Computed values

Crystal & Space group & Method & Result \\
\hline
Zr$_2$Ag$_2$In$_3$Sn & Fmmm & DFT (PBEsol) & unit cell volume 647.1 Å³; number of formula units Z 4 \\
CaSnAs & P4/nmm & DFT (r2SCAN) & unit cell volume (Z = 2) 162.8 Å³ \\
GaAlPSb & Pmm2 & rev-vdW-DF2 & unit cell volume 100.8 Å³; number of atoms in the cell 4; volume per atom 25.21 Å³ \\
AgCd$_2$InS$_4$ & Pmn2$_1$ & r2SCAN+rVV10 & unit cell volume (16 atoms) 394.7 Å³ \\
CaIn$_2$ & P6$_3$/mmc & optB88-vdW & unit cell volume 166.6 Å³; number of atoms in the cell 6 \\
argutite (GeO$_2$) & - & CHGNet 0.3.0 (machine-learned potential) & unit cell volume (Z = 2) 58.44 Å³ \\
HfFe$_2$ & Fd-3m & MS-B86bl & unit cell volume (24 atoms) 335.5 Å³ \\
EuIr$_5$P$_3$ & Cmcm & DFT (PBE) & unit cell volume (36 atoms) 589.0 Å³ \\
YAuAgGa & Imm2 & hybrid DFT (HSE06) & unit cell volume (Z = 2) 157.5 Å³ \\
3R graphite (C) & - & DFT (LDA) & unit cell volume (hexagonal axes, 6 atoms) 51.52 Å³; volume per atom 8.587 Å³ \\
SbTaSe$_4$ & P-6m2 & PBE+D3(BJ) & unit cell volume 139.9 Å³; number of formula units Z 1 \\
Sr$_4$Ga$_6$O$_{12}$S & I-43m & SCAN+rVV10 & unit cell volume (Z = 2) 852.2 Å³ \\